Calculated properties

1. tetragonal Al2AuPt9 (#123): DFT (r2SCAN) compression modulus 241 GPa
2. orthorhombic BiLiSr (#62), absolute temperature 300 K: r2SCAN+rVV10 force from third-order IFCs as % of that from second-order IFCs at classical thermal displacements 19, four-phonon scattering as a percentage of all scattering of heat-carrying phonons 17, percentage of lattice thermal conductivity from wave-like tunnelling 3
3. triclinic NiO3Ti (#1): r2SCAN+U calculated Eg 1.88 eV
4. orthorhombic AuGa3Pd (#71): DFT (r2SCAN) unscreened Drude plasma energy 5.89 eV, lowest of the three principal unscreened plasma energies 4.79 eV, lowest bulk plasmon energy 14.50 eV, plasmonic figure of merit −ε′/ε″ at 633 nm 0.60, solar absorptance αs (opaque) 26 %, light transmittance τv of a 10 nm layer 17 %
5. cubic CdF8K6 (#225): DFT (r2SCAN) electron effective mass for density of states calculations 0.62 mₑ, conduction-band effective DOS at 300 K 1.2e+19 per cm³, gap to the next-higher conduction band 2.49 eV, hole density-of-states effective mass 30 mₑ, effective density of states in the valence band at 300 K 4.2e+21 per cm³, splitting of the top two valence bands 0.00 eV
6. CaIn2 (P63/mmc): r2SCAN+SOC (remark: The undoped crystal's own electrons and holes change the coefficient by 10 μV/K or more up to 10²⁰ per cm³ at 300 K, up to 10²¹ at 600 K and up to 10²¹ at 900 K, and the second set's often at heavier doping and lower temperature too. Those values, of which some even have their sign reversed, hang on the overlap, and on giving electrons and holes the same relaxation time. r2SCAN can close a real gap. HSE06 gives these bands no gap) Seebeck coefficient at zero doping and 300 K with 1/τ(E) ∝ DOS(E) 4 uV/K, Seebeck coefficient at zero doping and 600 K with 1/τ(E) ∝ DOS(E) 3 uV/K, Seebeck coefficient at zero doping and 900 K with 1/τ(E) ∝ DOS(E) 2 uV/K
7. orthorhombic BeCrCsSe3 (#63), absolute temperature 300 K: r2SCAN+rVV10 lattice thermal conductivity κL in the a direction 5.9 W/(m K), b-direction phonon thermal conductivity kph 1.1 W/(m K), lattice thermal conductivity along [001] 2.9 W/(m K)
8. SmRh(110) on top of Ba3Nb2O8(01-15): r2SCAN+rVV10 with HSE06 band edges (remark: this method failed a lab check: a barrier's change between two metals on one substrate; 4f levels left out) Schottky barrier height for electrons 0.773 eV, Schottky barrier height for holes 5.42 eV
9. tetragonal AuNb3 (#123): DFT (r2SCAN) unscreened Drude plasma energy 5.12 eV, lowest of the three principal unscreened plasma energies 4.90 eV, lowest bulk plasmon energy 12.79 eV, plasmonic figure of merit −ε′/ε″ at 633 nm 0.10, solar absorptance αs (opaque) 36 %, light transmittance τv of a 10 nm layer 17 %
10. monoclinic BaClFMnO4P (#14): r2SCAN+U electron effective mass along c 0.47 mₑ, effective electron mass in the b direction 0.51 mₑ
11. tetragonal NbNiSi2 (#129), neutral point defect V_Si (8-fold site), 32-atom supercell: DFT (r2SCAN) DOS near EF (about ±0.4 eV) 0.479 states/eV per atom, spin polarisation near the Fermi level -9.26 %, maximum site-projected spin moment 0.490 μB
12. tetragonal BaLi2S7U2 (#139): DFT (r2SCAN) electron effective mass for density of states calculations 14 mₑ, conduction-band effective DOS at 300 K 1.3e+21 per cm³, CB1–CB2 separation within the CBM spin channel 0.00 eV, hole density-of-states effective mass 34 mₑ, effective density of states in the valence band at 300 K 4.9e+21 per cm³, splitting between the top valence band and the next same-spin band 0.00 eV
13. Ba2Ca3Ag4 (P21/c): DFT (r2SCAN) product of resistivity and electron mean free path along the least favourable axis 41.4 ×10⁻¹⁶ Ω m²
14. rhombohedral Ag2BaPd (#166), (10-10) surface, 8.0 Å thick film: DFT-PBEsol DOS near EF (about ±0.2 eV) 0.356 states/eV per atom
15. Ta3SiC (Cmcm): DFT (r2SCAN) (remark: metallic, and in good metals electrons carry most of the heat) Wiedemann–Franz estimate of the electron thermal conductivity in PBEsol at 300 K 21 W/(m K), bulk/shear modulus ratio 1.92, longitudinal speed of sound 5.63 km s⁻¹, transverse sound velocity 3.13 km s⁻¹, average sound speed v_avg 3.48 km s⁻¹, characteristic Debye temperature Θ 428 K, minimum lattice thermal conductivity κ_min 1.1 W/(m K)
16. orthorhombic BaInMg4 (#63): DFT (r2SCAN) volume per atom 29.0 Å^3/atom